DFT results

We ran HISS on a (100) slab of InP (about 14 Å thick, with Sb for the outermost P) and found that its CBM depth below vacuum is 3.69 eV.

When BiPCl (space group C2/m) is calculated with r²SCAN+rVV10, the atomic volume is 26.5 Å^3/atom.

We ran r2SCAN meta-GGA on MgCd3S4 (space group P-43m) and found that its ⟨ε∞⟩ is 4.948, its directionally averaged long-wavelength refractive index is 2.224 and its extraordinary minus ordinary refractive index is 0.000.

We ran r²SCAN+rVV10 on C6H10Cl2N2 (space group C2/c) and found that its NN H–N separation is 1.05 angstrom, its NN C–H separation is 1.08 angstrom, its NN C–C separation is 1.39 angstrom and its NN H–Cl separation is 2.06 angstrom.

When holes in the valence band of Ba5OSe4 (space group I4) is calculated with r²SCAN with spin–orbit coupling, the Seebeck coefficient S at T = 900 K and doping concentration 1e+18 cm⁻³ is 743 μV K⁻¹, the Seebeck coefficient S at T = 900 K and doping concentration 1e+19 cm⁻³ is 545 μV K⁻¹, the Seebeck coefficient S at T = 900 K and doping concentration 1e+20 cm⁻³ is 349 μV K⁻¹ and the Seebeck coefficient S at T = 900 K and doping concentration 1e+21 cm⁻³ is 166 μV K⁻¹.

We ran r²SCAN shifted to the HSE06 gap on Cu6VWSe8 (space group F-43m) and found that its refractive index in the long-wavelength limit is 2.87, its electronic contribution to the dielectric constant is 8.23, its real refractive index (589 nm) is 2.58, its lowest photon energy with direct absorption coefficient α_dir ≥ 1 μm⁻¹ is 1.39 eV, its calculated absorption onset relative to the band gap is 0.13 eV and its lowest photon energy with direct absorption coefficient α_dir ≥ 10 μm⁻¹ is 1.40 eV.

We ran r²SCAN+U on MnP2O7 (space group P-1) and found that its atomic volume is 11.8 Å^3/atom.

We ran r²SCAN+rVV10 on Cs2SiICl3 (space group Pnma) and found that its bulk modulus K is 12 GPa.

When NbCo4Zn (space group F-43m) is calculated with r2SCAN meta-GGA, the θCW is 1220 K.

When Pt12In3Al (space group P4/mmm) is calculated with r2SCAN meta-GGA, the number of electrons in occupied 5d states per Pt atom is 9.0, the centre of gravity of the occupied Pt 5d states with respect to the Fermi energy is -3.23 eV, the number of electrons in occupied 5s states per In atom is 1.2, the centre of gravity of the occupied In 5s states with respect to the Fermi energy is -6.34 eV, the number of electrons in occupied 5p states per In atom is 2.0 and the centre of gravity of the occupied In 5p states with respect to the Fermi energy is -4.73 eV.

When Pt5Au (space group C2/m) is calculated with r2SCAN meta-GGA, the absorption cross section per unit volume of a small sphere in water from 400 to 700 nm is 13 μm²/μm³ and the absorption cross section per unit volume of a small sphere in water from 700 to 1350 nm is 2.1 μm²/μm³.

When CsNa2CrS4 (space group I-42m) is calculated with r²SCAN+rVV10 shifted to the HSE06 gap, the refractive index in the long-wavelength limit is 2.16, the electronic contribution to the dielectric constant is 4.68, the real refractive index (589 nm) is 2.43, the optical birefringence (λ → ∞) is 0.099, the Δn(589 nm) is 0.285 and the lowest photon energy with direct absorption coefficient α_dir ≥ 1 μm⁻¹ is 1.78 eV.

When Cr5AlC4 (space group P63/mmc) (double counting: fixed, bands: r2scan, kelvin: 600) is calculated with r²SCAN+DMFT at 600 K with a fixed double counting, the magnetic-ion share of the DMFT DOS at the gap edge where that share is smaller (0 if gapless or if a wide band sets the gap) is 0.00 %.

We ran HSE06 with spin–orbit coupling on SbSe (space group Imm2) and found that its σ/τ (undoped, 300 K) is 1.2 ×10¹⁸ per Ω m s, its σ/τ (undoped, 600 K) is 5.1 ×10¹⁸ per Ω m s and its σ/τ (undoped, 900 K) is 11 ×10¹⁸ per Ω m s.

We ran r²SCAN+U on CuNi2PtO5 (space group Cmmm) (remark: the magnetic order is undecided) and found that its maximum atomic magnetic moment μ_max is 1.66 μ_B, its μ0M is 0.01 T, its magnitude of the spin polarization at the Fermi level is 38 % and its energy of the lowest non-ferromagnetic order relative to the ferromagnetic state is -54 meV per magnetic atom.

When C18H8O4 (space group P21/c) is calculated with DSH, the calculated band gap Eg is 4.51 eV.

When a randomly mixed alloy of Ru0.25V0.75O2 (space group Pmma) is calculated with r²SCAN+U (remark: The cell didn't keep the structure that is given, since the atoms of one kind of site moved 0.13 Å together, so its values are those of a distorted form), the average magnitude of the local Ru spin moment (atomic spheres) is 0.97 μ_B, the average magnitude of the local V spin moment (atomic spheres) is 0.85 μ_B and the average magnitude of the local O spin moment (atomic spheres) is 0.05 μ_B.

When a 2D sheet of NbSe2Cl2 (+2% uniaxial strain in its plane, at right angles to a shortest lattice vector) is calculated with HLE17, the CBM depth below vacuum is 5.50 eV.

We ran r²SCAN+rVV10 on Cs3Sm2TmSe6 (space group C2/m) and found that its electron effective mass m* is 0.47 m₀.

When MgCdTeSe (space group P4/mmm) is calculated with MS-B86bl, the electronic density of states near the Fermi level (within about 0.2 eV) is 0.131 states/eV per atom.

We ran r²SCAN with spin–orbit coupling on CrMoF6 (space group R-3) and found that its Cr orbital moment for magnetization along the c axis is -0.025 μ_B and its Mo orbital moment for magnetization along the c axis is -0.072 μ_B.

We ran r²SCAN with spin–orbit coupling on Ru4Al3B2 (space group P4/mmm) (remark: The undoped crystal's own electrons and holes change the coefficient by 10 μV/K or more up to 10²¹ per cm³ at 300 K, up to 10²¹ at 600 K and up to 10²¹ at 900 K, and the second set's often at heavier doping and lower temperature too. Those values hang on the overlap, and on giving electrons and holes the same relaxation time. r2SCAN can close a real gap. HSE06 gives these bands no gap) and found that its σ/τ (undoped, 300 K) is 210 ×10¹⁸ per Ω m s, its σ/τ (undoped, 600 K) is 210 ×10¹⁸ per Ω m s and its σ/τ (undoped, 900 K) is 210 ×10¹⁸ per Ω m s.

We ran r2SCAN meta-GGA on the (213) surface of ScTi2Co3 (space group P4/mmm) and found that its γ_surf is 2.42 J m-2.

When the (112) surface of Cs2Te3 (space group Cmc21) is calculated with r²SCAN+rVV10, the γ_surf is 0.26 J m-2.

When Hf2IrRhPd2Ga2 (space group P-4m2) (on the lattice of Hf2IrRhCo2Ga2) is calculated with r2SCAN meta-GGA, the reflectance at 589 nm is 37.17 %, the real refractive index (589 nm) is 2.678, the optical extinction coefficient at a wavelength of 589 nm is 1.876, the real refractive index (193 nm) is 1.968 and the optical extinction coefficient at a wavelength of 193 nm is 2.487.

We ran r²SCAN+rVV10 on C13H15ClN4O3 (space group P1) and found that its electron effective mass m* is 16.00 m₀.

When wolframite-type NiMoO4 (space group P2/c) (-2.4% uniaxial strain along [100]) is calculated with GGA-PBEsol (remark: not the ground state), the softest optical mode frequency at q = 0 (negative if unstable) is 114.1 cm⁻¹.

When ZnC (space group P-3m1) is calculated with r²SCAN+rVV10, the imaginary part of the interband dielectric function at 3 eV is 14 and the imaginary part of the interband dielectric function at 5 eV is 7.8.

We ran r²SCAN+rVV10 on CsHoCdTe3 (space group Cmcm) and found that its 1D u_rms(Cs) at 298 K is 0.160 angstrom, its 1D u_rms(Ho) at 298 K is 0.115 angstrom, its 1D u_rms(Cd) at 298 K is 0.133 angstrom and its 1D u_rms(Te) at 298 K is 0.118 angstrom.

We ran r2SCAN meta-GGA on BaMgGa (space group Pnma) and found that its electronic density of states at the Fermi level N(EF) is 0.94 per eV per atom.

When UP2O7 (space group P1) is calculated with r²SCAN+U shifted to the HSE06 gap, the lowest photon energy with direct absorption coefficient α_dir ≥ 1 μm⁻¹ is 5.64 eV, the calculated absorption onset relative to the band gap is 2.19 eV, the lowest photon energy with direct absorption coefficient α_dir ≥ 10 μm⁻¹ is 6.10 eV, the α_direct at λ = 589 nm is 0.00 per μm and the ideal PCE at 0.5 μm absorber thickness (direct transitions only) is 0.5 %.

When NbNi7As2 (space group I4/mmm) is calculated with r2SCAN meta-GGA, the PDOS(EF) of niobium 4d orbitals per eV per atom of Nb is 0.83, the PDOS(EF) of nickel 3d orbitals per eV per atom of Ni is 0.38, the PDOS(EF) of arsenic 4s orbitals per eV per atom of As is 0.029 and the PDOS(EF) of arsenic 4p orbitals per eV per atom of As is 0.31.